Simulation summary

crystal & symmetry & method & result \\
\hline
hexagonal Sc$_3$NiAl$_3$Ge$_2$ & P$\bar{6}$2m, No. 189 & r2SCAN & distance to the convex hull 0.0 meV per atom; E$_{coh}$ per atom 4.71 eV/atom; DOS at the Fermi level 0.44 per eV per atom; bare electronic specific heat coefficient γ 9.27 mJ/(mol K²); mass density 4.60 g/cc \\
tetragonal ScHf$_4$Rh$_5$ & P4/mmm, No. 123 & r2SCAN & distance to the convex hull 49 meV per atom; E$_{coh}$ per atom 6.59 eV/atom; DOS at the Fermi level 0.83 per eV per atom; bare electronic specific heat coefficient γ 19.6 mJ/(mol K²); mass density 12.34 g/cc; SOC-corrected formation energy -0.927 eV/atom \\
Ba3In2 & I4/mmm & r2SCAN & distance to the convex hull 36 meV per atom; E$_{coh}$ per atom 2.64 eV/atom; DOS at the Fermi level 0.42 per eV per atom; bare electronic specific heat coefficient γ 4.95 mJ/(mol K²); mass density 4.74 g/cc \\
tetragonal LaMn$_2$Si$_2$ & I4/mmm, No. 139 & r2SCAN & distance to the convex hull 0.0 meV per atom; E$_{coh}$ per atom 4.58 eV/atom; DOS at the Fermi level 0.58 per eV per atom; bare electronic specific heat coefficient γ 6.85 mJ/(mol K²); mass density 5.48 g/cc \\
orthorhombic Y$_2$Pd$_3$ & Cmce, No. 64 & r2SCAN & distance to the convex hull 110 meV per atom; E$_{coh}$ per atom 4.93 eV/atom; DOS at the Fermi level 0.49 per eV per atom; bare electronic specific heat coefficient γ 5.80 mJ/(mol K²); mass density 7.99 g/cc \\
La5Ga2Al & I4/mcm & r2SCAN & distance to the convex hull 25 meV per atom; E$_{coh}$ per atom 4.08 eV/atom; DOS at the Fermi level 1.00 per eV per atom; bare electronic specific heat coefficient γ 18.96 mJ/(mol K²); mass density 5.86 g/cc \\
GeSb3Te6 & P21/m & r²SCAN+rVV10 & distance to the convex hull 65 meV per atom; E$_{coh}$ per atom 2.80 eV/atom; DOS at the Fermi level 0.34 per eV per atom; bare electronic specific heat coefficient γ 8.0 mJ/(mol K²); mass density 6.10 g/cc; SOC-corrected formation energy -0.048 eV/atom \\
cubic Hf$_3$Rh$_4$Al$_8$ & Fm$\bar{3}$m, No. 225 & r2SCAN & distance to the convex hull 15 meV per atom; E$_{coh}$ per atom 5.51 eV/atom; DOS at the Fermi level 0.27 per eV per atom; bare electronic specific heat coefficient γ 9.6 mJ/(mol K²); mass density 8.28 g/cc; SOC-corrected formation energy -0.873 eV/atom \\
tetragonal HfZrZn$_2$ & P4/mmm, No. 123 & r2SCAN & distance to the convex hull 19 meV per atom; E$_{coh}$ per atom 4.03 eV/atom; DOS at the Fermi level 0.20 per eV per atom; bare electronic specific heat coefficient γ 1.84 mJ/(mol K²); mass density 9.24 g/cc; SOC-corrected formation energy -0.279 eV/atom \\
monoclinic Y$_2$V$_4$Zn$_3$N$_3$ & C2/c, No. 15 & r2SCAN & distance to the convex hull 64 meV per atom; E$_{coh}$ per atom 4.75 eV/atom; DOS at the Fermi level 0.37 per eV per atom; bare electronic specific heat coefficient γ 10.3 mJ/(mol K²); mass density 6.35 g/cc \\
tetragonal HfNi$_5$P & P4/mmm, No. 123 & r2SCAN & distance to the convex hull 46 meV per atom; E$_{coh}$ per atom 5.21 eV/atom; DOS at the Fermi level 0.53 per eV per atom; bare electronic specific heat coefficient γ 8.75 mJ/(mol K²); mass density 9.74 g/cc; SOC-corrected formation energy -0.501 eV/atom \\
cubic Ta$_6$AlGe & Pm$\bar{3}$, No. 200 & r2SCAN & distance to the convex hull 99 meV per atom; E$_{coh}$ per atom 7.08 eV/atom; DOS at the Fermi level 1.33 per eV per atom; bare electronic specific heat coefficient γ 25.04 mJ/(mol K²); mass density 14.29 g/cc; SOC-corrected formation energy -0.185 eV/atom \\
ReK$_{2}$S$_{4}$ & P2$_{1}$/m & r²SCAN+rVV10 & distance to the convex hull 43 meV per atom; E$_{coh}$ per atom 4.08 eV/atom; DOS at the Fermi level 0.41 per eV per atom; bare electronic specific heat coefficient γ 6.72 mJ/(mol K²); mass density 3.46 g/cc; SOC-corrected formation energy -0.903 eV/atom \\
Pd2Pt2Au3 & C2/m & r2SCAN & distance to the convex hull 45 meV per atom; E$_{coh}$ per atom 4.29 eV/atom; DOS at the Fermi level 0.67 per eV per atom; bare electronic specific heat coefficient γ 10.99 mJ/(mol K²); mass density 17.62 g/cc; SOC-corrected formation energy -0.042 eV/atom \\
orthorhombic Sn$_2$TeSe$_2$ & Immm, No. 71 & r²SCAN+rVV10 & distance to the convex hull 79 meV per atom; E$_{coh}$ per atom 3.27 eV/atom; DOS at the Fermi level 0.35 per eV per atom; bare electronic specific heat coefficient γ 4.10 mJ/(mol K²); mass density 6.01 g/cc; SOC-corrected formation energy -0.300 eV/atom \\
tetragonal La$_2$Pd$_4$SnSi$_3$ & P$\bar{4}$m2, No. 115 & r2SCAN & distance to the convex hull 47 meV per atom; E$_{coh}$ per atom 5.04 eV/atom; DOS at the Fermi level 0.56 per eV per atom; bare electronic specific heat coefficient γ 13.2 mJ/(mol K²); mass density 7.75 g/cc; SOC-corrected formation energy -0.886 eV/atom \\
tetragonal Ba$_2$CaPd$_3$Sb$_4$ & P$\bar{4}$m2, No. 115 & r²SCAN+rVV10 & distance to the convex hull 67 meV per atom; E$_{coh}$ per atom 4.04 eV/atom; DOS at the Fermi level 0.42 per eV per atom; bare electronic specific heat coefficient γ 10.0 mJ/(mol K²); mass density 7.06 g/cc; SOC-corrected formation energy -0.918 eV/atom \\
Th2Os2Si2C & C2/m & r2SCAN & distance to the convex hull 0.0 meV per atom; E$_{coh}$ per atom 7.16 eV/atom; DOS at the Fermi level 0.60 per eV per atom; bare electronic specific heat coefficient γ 9.94 mJ/(mol K²); mass density 11.87 g/cc; SOC-corrected formation energy -0.719 eV/atom \\
Co$_{5}$ErP$_{3}$ & Pnma & r2SCAN & distance to the convex hull 0.0 meV per atom; DOS at the Fermi level 0.38 per eV per atom; bare electronic specific heat coefficient γ 8.10 mJ/(mol K²); mass density 8.60 g/cc; μ$_{net}$ without 4f moments 0.00 μB per formula unit \\
CaNiRuGe2 & I-4m2 & r2SCAN & distance to the convex hull 0.0 meV per atom; E$_{coh}$ per atom 4.73 eV/atom; DOS at the Fermi level 0.32 per eV per atom; bare electronic specific heat coefficient γ 3.75 mJ/(mol K²); mass density 6.69 g/cc \\
BaHfP2 & R-3m & r2SCAN & distance to the convex hull 17 meV per atom; E$_{coh}$ per atom 5.11 eV/atom; DOS at the Fermi level 0.12 per eV per atom; bare electronic specific heat coefficient γ 1.12 mJ/(mol K²); mass density 6.38 g/cc; SOC-corrected formation energy -1.320 eV/atom \\
tetragonal AmScSb & P4/nmm, No. 129 & r²SCAN+rVV10 & distance to the convex hull 12 meV per atom; E$_{coh}$ per atom 4.14 eV/atom; DOS at the Fermi level 0.51 per eV per atom; bare electronic specific heat coefficient γ 3.60 mJ/(mol K²); mass density 8.28 g/cc; SOC-corrected formation energy -0.910 eV/atom \\
monoclinic Ba$_6$Au$_3$IBr$_2$ & C2/m, No. 12 & r²SCAN+rVV10 & distance to the convex hull 15 meV per atom; E$_{coh}$ per atom 3.72 eV/atom; DOS at the Fermi level 0.23 per eV per atom; bare electronic specific heat coefficient γ 6.5 mJ/(mol K²); mass density 6.07 g/cc; SOC-corrected formation energy -1.295 eV/atom \\
TlCoTc2O8 & C2/m & r²SCAN+U & distance to the convex hull 56 meV per atom; DOS at the Fermi level 0.24 per eV per atom; bare electronic specific heat coefficient γ 7.0 mJ/(mol K²); mass density 4.80 g/cc; SOC-corrected formation energy -1.482 eV/atom \\